First-principles data

At the r²SCAN level, B₆Y (Pm-3m) shows a cell volume V of 68.39 Å³, a number of atoms in the cell of 7 and a volume per atom of 9.770 Å³.
At the r²SCAN level, Ge₂La₅Sb (I4/mcm) shows a cell volume V (32 atoms) of 998.7 Å³ and a volume per atom of 31.21 Å³.
According to DFT-LDA, CdCuO₂ (P3m1) has a unit cell volume (4 atoms) of 51.49 Å³ and a volume per atom of 12.87 Å³.
At the PET-OMat-S (machine-learned potential) level, NbNi₄ (R-3m) shows a cell volume (hexagonal axes, 15 atoms) of 187.6 Å³.